Calculated properties

| compound | space group | case | functional | remark | result |
|---|---|---|---|---|---|
| a-HfAlOxNy (Hf:Al = 90:10, O:N = 55:45) | - | - | r2SCAN+rVV10 | a learned potential made the glass | Cahill-Watson-Pohl minimum thermal conductivity at T = 300 K 0.92 W/(m K); high-temperature limit of the Cahill-Pohl minimum thermal conductivity 1.0 W/(m K); longitudinal acoustic velocity 4.96 km s⁻¹; transverse sound velocity 2.54 km s⁻¹ |
| RhS₄SnZn | Imma | - | r²SCAN | - | formation energy -0.60 eV atom⁻¹ |
| Ag₁₆Al₇Ga₈LaSe₃₂ | P-4 | - | HSEsol | - | crystal density 5.44 g/cc; formation energy ΔEcp relative to the most competing phases 27 meV atom⁻¹ |
| CdMgO₂ | R3m | aluminum-on-magnesium substitution | r2SCAN with HSE06 band edges | - | charge-state transition level (0/+) referenced to the VBM 2.12 eV; charge-state transition level (0/+) under the CBM 0.06 eV |